crystal  space group  functional  remark  result
AuInO2  P63/mmc  r²SCAN  -  magnetic moment 0.00 μB/atom
AgIrSbO6  P-31c  r²SCAN  -  silver electric field gradient (Vzz) 1.47 ×10²¹ V/m²; EFG asymmetry parameter η at the Ag site 0.91; antimony electric field gradient (Vzz) 7.15 ×10²¹ V/m²; EFG asymmetry parameter η at the Sb site 0.12; abs(CQ) for Sb 93.9 MHz; highest NQR transition frequency for Sb 28.1 MHz
orthorhombic CoGaNbO6  Pna2_1  r2SCAN+U  -  formation energy -1.92 eV atom⁻¹
La4CTe2S  P2/m  r2SCAN+rVV10  -  interband ε2 averaged over 800–2500 nm 11
Tl4CaPu3O12  Im-3m  r²SCAN  -  formation energy -2.22 eV atom⁻¹
cubic Y3Ru3InGa8  Pm-3m  r²SCAN  -  first-neighbor distance r(Ru–Ga) 2.66 Å; first-neighbor distance r(Y–Ga) 2.97 Å; first-neighbor distance r(Y–In) 3.21 Å
monoclinic Rb2MgU2Te6  C2/m  r2SCAN+rVV10  -  ΔE_hull 42 meV/atom; E_coh 3.87 eV atom⁻¹; density 5.56 g/cm^3; energy of formation including the spin-orbit interaction -1.101 eV atom⁻¹
tetragonal CoZn4  I4/m  r²SCAN  metallic, and in good metals electrons carry most of the heat  bulk/shear modulus ratio 2.30; longitudinal elastic wave velocity (vl) 4.82 km s⁻¹; transverse speed of sound 2.53 km s⁻¹; average speed of sound 2.83 km s⁻¹; Debye temperature TD 359 K; minimum lattice thermal conductivity κ_min 1.0 W/m-K